Simulation summary

1. Y4MnN5 (Pmmn): r2SCAN unit-cell volume (20 atoms) 273.4 Å³
2. hcp Ag (P63/mmc): LDA cell volume V (2 atoms) 32.18 Å³, volume per atom 16.09 Å³
3. CdSe (No. 225): MACE-MPA-0 (machine-learned potential) cell volume (8 atoms) 189.3 Å³
4. AlAg2 (No. 36): PBEsol cell volume V 198.2 Å³, number of formula units Z 4
5. GaSe (No. 12): PET-MAD-S 1.6+D3(BJ) (machine-learned potential) unit-cell volume (24 atoms) 589.5 Å³, volume per atom 24.56 Å³
6. HfSSe (No. 164): rVV10 cell volume (6 atoms) 145.4 Å³
7. VCa3N3 (No. 176): r²SCAN+rVV10 cell volume V 229.0 Å³, number of atoms in the cell 14
8. Nb3Cr (C2/m): vdW-DF2 volume of the unit cell (Z = 2) 140.2 Å³, volume per atom 17.53 Å³
9. WNbNaO6 (No. 113): r2SCAN volume of the unit cell (18 atoms) 223.9 Å³
10. Au2CuBi (P4/mmm): PBEsol cell volume 74.37 Å³, number of formula units Z 1
11. HfNa2Si4O11 (No. 15): r2SCAN conventional cell volume (Z = 4) 938.2 Å³
12. In3O2 (No. 166): PET-OMAD-S (machine-learned potential) conventional cell volume (hexagonal axes) 266.0 Å³, number of atoms in the cell 15
13. Zr2Sc2OSe6 (No. 2): r²SCAN+rVV10 volume of the unit cell 520.5 Å³, number of atoms in the cell 22
14. C6H18O6P3RuS6 (No. 15): r²SCAN+rVV10 unit-cell volume (Z = 4) 1899 Å³
15. tetragonal CaC2: WC cell volume 92.26 Å³, number of formula units Z 2
16. HfLa2BaO6 (No. 146): PBEsol cell volume V (hexagonal axes) 495.6 Å³, number of formula units Z 3
17. WTiZrC (No. 187): PBEsol unit cell volume (Z = 2) 116.5 Å³, volume per atom 14.56 Å³
18. ZnInTi2 (No. 123): r2SCAN cell volume V 68.26 Å³, number of atoms in the cell 4
19. V2PtCoSi4 (No. 6): PBEsol unit cell volume 104.2 Å³, number of formula units Z 1
20. ZrHfB2 (No. 123): PBEsol unit-cell volume 56.25 Å³, number of formula units Z 1
21. AgTmTe2 (No. 113): r²SCAN+rVV10 conventional cell volume (Z = 2) 227.6 Å³, volume per atom 28.45 Å³
22. Ce2YScO6 (P3m1): PBEsol unit cell volume 135.1 Å³, number of formula units Z 1
23. rock-salt InAs (Fm-3m): r2SCAN cell volume V (Z = 4) 183.5 Å³
24. NiPt2Ge (No. 69): PBEsol volume of the conventional unit cell (32 atoms) 437.5 Å³, volume per atom 13.67 Å³